{"compound": "WB4", "space_group": "P63/mmc", "method": "r²SCAN+D4", "unit cell volume (10 atoms) [Å³]": 82.00}
{"compound": "Heusler LiAg2Sn", "method": "r2SCAN", "unit cell volume (Z = 4) [Å³]": 289.4}
{"compound": "PtTe2", "space_group": "Pa-3", "method": "PBEsol", "unit cell volume [Å³]": 286.2, "number of formula units Z": 4}
{"compound": "IrNi3", "space_group": "R-3m", "method": "PBE", "unit cell volume (hexagonal axes) [Å³]": 145.8, "number of atoms in the cell": 12}
{"compound": "Pb4SSe3", "space_group": "P4/mmm", "method": "rev-vdW-DF2", "unit cell volume [Å³]": 229.4, "number of formula units Z": 1, "volume per atom [Å³]": 28.67}
{"compound": "FrAgSnCl4F2", "space_group": "C2", "method": "HSE06", "unit cell volume (Z = 2) [Å³]": 559.7}
{"compound": "fluorite-type CoSi2", "space_group": "Fm-3m", "method": "GFN1-xTB (tight binding)", "unit cell volume (Z = 4) [Å³]": 164.2, "volume per atom [Å³]": 13.68}
{"compound": "LiBiCl4", "space_group": "P-1", "method": "r²SCAN+rVV10", "unit cell volume [Å³]": 291.2, "number of atoms in the cell": 12, "volume per atom [Å³]": 24.27}